Crystal & Symmetry & Case & Method & Remark & Result \\
\hline
CuNb$_{13}$O$_{33}$ & C2/m & +1.5% equibiaxial strain in (100) & DFT (PBEsol) & - & ΔE vs. the undeformed cell 5.464 meV atom⁻¹; average in-plane stress (tensile positive) 4.090 GPa \\
Sm$_3$Au$_3$Bi$_4$ & I$\bar{4}$3d & - & r2SCAN+rVV10 shifted to the HSE06 gap & 4f levels left out & RI (long-wavelength limit) 5.21; clamped-ion dielectric permittivity ε(∞) 27.1; 589 nm refractive index 4.77; direct absorption onset at α = 1 μm⁻¹ 1.10 eV; computed E$_{onset}$ − E$_g$ 0.33 eV; direct absorption onset at α = 10 μm⁻¹ 1.21 eV \\
AuSr2N & R-3m & - & DFT (r2SCAN) & without LO-TO splitting & ω$_{max}$(Γ) 365 cm^-1 \\
Co$_2$Al$_5$ & P6$_3$/mmc & - & DFT (r2SCAN) & - & B$_0$ 139 GPa \\
Zr$_5$NiAs$_3$ & P6$_3$/mcm & - & DFT (r2SCAN) & - & zz component of the Ni electric-field-gradient tensor in its principal axis system 3.96 ×10²¹ V/m²; Ni quadrupolar asymmetry parameter η$_Q$ 0.00; abs(C$_Q$) for Ni 15.5 MHz; maximum nickel nuclear quadrupole resonance (NQR) frequency 7.75 MHz; zz component of the As electric-field-gradient tensor in its principal axis system 2.25 ×10²¹ V/m²; As quadrupolar asymmetry parameter η$_Q$ 0.06 \\
BaTiAs$_2$ & P6$_3$/mmc & - & TM & - & atomic volume 24.0 A^3/atom \\
Zr$_2$Ir$_2$BiSb & P$\bar{4}$m2 & - & DFT (LDA) & without LO-TO splitting & ω$_{max}$(Γ) 230 cm^-1 \\
Cu3RuF7 & Cm & - & hybrid DFT (HSE06) & doubtful: it includes the strain energy of another functional's geometry & E$_{form}$ -1.52 eV per atom \\
Ba$_2$Sc$_6$Te$_9$ & P$\bar{6}$2m & - & DFT (r2SCAN) & - & E$_{surf}$ for the lowest-energy termination of the most easily formed face 0.41 J m⁻² \\
Na$_3$Ba$_3$Bi$_2$As & P$\bar{6}$2m & - & r2SCAN+rVV10 & - & distance to the convex hull 21 meV atom⁻¹; cohesive energy per atom 3.01 eV per atom; mass density 5.20 g/cm³; SOC-corrected formation energy -0.977 eV per atom \\
ordered BaAl$_2$Ge$_{1.5}$Si$_{0.5}$ & P$\bar{4}$m2 & - & DFT (r2SCAN) & - & per-atom electron population of the occupied Ge(4p) states 3.2; occupied Ge 4p band centre relative to E$_F$ -3.46 eV; per-atom electron population of the occupied Si(3p) states 3.1; occupied Si 3p band centre relative to E$_F$ -3.11 eV \\
ordered In$_{0.5}$Al$_{0.5}$BN$_2$ & Pm & - & DFT (PBEsol) & - & B$_0$ 237 GPa \\
Ti$_5$Pt$_3$Ni$_2$Ge$_5$ & C2 & - & DFT (r2SCAN) & - & a-axis lattice constant 13.00 Å; unit cell dimension b 5.825 Å; cell parameter along the c axis 9.183 Å \\
Nb$_6$AlSn & Amm2 & - & DFT (r2SCAN) & - & atomic volume 18.1 A^3/atom \\
BaY$_2$Si$_6$ & P6/mmm & - & DFT (r2SCAN) & - & ε′(633 nm) -17; ε″(633 nm) 16 \\
Y$_6$In$_3$O$_2$ & I4/mmm & - & SevenNet-l3i5 (machine-learned potential) & - & atomic volume 25.4 A^3/atom \\